First-principles data

ordered AlSb0.5As0.5 (P-4m2) by r2SCAN+rVV10 => unit cell volume (4 atoms) 103.3 Å³, volume per atom 25.82 Å³
AsBeK4P (R3m) by PET-OMAD-S (machine-learned potential) => unit-cell volume (hexagonal axes, 21 atoms) 679.9 Å³
ordered Hg0.75Zn0.25Se0.25Te0.75 (Cm) by MACE-MPA-0 (machine-learned potential) => unit cell volume (16 atoms) 537.6 Å³
Cl4Rb2Yb (I4/mmm) by r²SCAN => unit cell volume 469.4 Å³, number of atoms in the cell 14
Ag2ZnGeSe3Te (Cm) by GGA-PBEsol => volume of the unit cell (Z = 2) 408.0 Å³
Cu2Fe4TaTi5 (I4/mmm) by MACE-MPA-0 (machine-learned potential) => volume of the unit cell (Z = 2) 328.2 Å³, volume per atom 13.68 Å³
C2P2Ta3Ti (P3m1) by HSE => volume of the unit cell 104.6 Å³, number of formula units Z 1
1T-PdSe2 by rVV10 => volume of the unit cell 63.22 Å³, number of formula units Z 1, volume per atom 21.07 Å³
NbFeB (P-62m) by GGA-PBE => cell volume V (9 atoms) 98.93 Å³
fluorite-type CoSi2 by WC => unit cell volume (12 atoms) 150.6 Å³, volume per atom 12.55 Å³
Sn4Te5 (I4/m) by GGA-PBEsol => conventional cell volume 568.5 Å³, number of formula units Z 2, volume per atom 31.58 Å³
Ge8MoNiTiW (Pm) by GGA-PBEsol => cell volume 188.8 Å³, number of formula units Z 1, volume per atom 15.73 Å³
CdLa2O6Ti (Fm-3m) by GGA-PBEsol => cell volume 525.5 Å³, number of atoms in the cell 40
InO4ScZn (R3m) by LDA => volume of the unit cell (hexagonal axes, Z = 3) 257.7 Å³
chalcopyrite CdGeP2 by GGA-PBE => unit-cell volume (16 atoms) 369.7 Å³, volume per atom 23.11 Å³
GeSi7 (R-3m) by HSE => unit cell volume (hexagonal axes) 519.2 Å³, number of formula units Z 3
InGeBr3 (R-3) by optB86b-vdW => volume of the conventional unit cell (hexagonal axes, Z = 6) 990.6 Å³
La3Pt2AuIn3 (P-62m) by r²SCAN => cell volume V (9 atoms) 219.7 Å³
BiMg4P2Rb (R-3m) by PET-MAD-S 1.6 (machine-learned potential) => unit cell volume (hexagonal axes, 24 atoms) 653.4 Å³, volume per atom 27.22 Å³
Ba2Mg3Si4 (Cmcm) by r²SCAN => unit-cell volume (36 atoms) 871.2 Å³
In2SnPb (I-4m2) by SOGGA => conventional cell volume 212.8 Å³, number of formula units Z 2
AgSn (P6/mmm) by LDA => cell volume 134.8 Å³, number of atoms in the cell 6, volume per atom 22.46 Å³
BeMgSe2 (R3m) by r2SCAN+rVV10 => cell volume V (hexagonal axes, Z = 3) 256.8 Å³
MoSi6Ti2 (C222) by GGA-PBEsol => unit-cell volume (18 atoms) 244.4 Å³, volume per atom 13.58 Å³
chalcopyrite N2SnZn (I-42d) by r²SCAN => unit cell volume 215.5 Å³, number of formula units Z 4
orthorhombic S2Si by PET-OMAD-S+D3(BJ) (machine-learned potential) => unit cell volume 266.1 Å³, number of formula units Z 4
NbCo3Ge2 (P4/mmm) by GGA-PBEsol => cell volume 73.96 Å³, number of atoms in the cell 6
Ag3O4Sb (P-43n) by GGA-PBE => cell volume V (Z = 2) 255.6 Å³
LaCdGe (P-6m2) by GGA-PBEsol => conventional cell volume (Z = 1) 76.51 Å³
ordered InTe0.5Se0.25S0.25 (P3m1) by PBEsol+D3 => conventional cell volume 250.7 Å³, number of atoms in the cell 8
AuCuZr2 (P4/mmm) by HSE => unit cell volume (Z = 1) 74.61 Å³
Cd15Hg16O16ReSe16 (P1) by r²SCAN => unit cell volume (Z = 1) 1396 Å³, volume per atom 21.82 Å³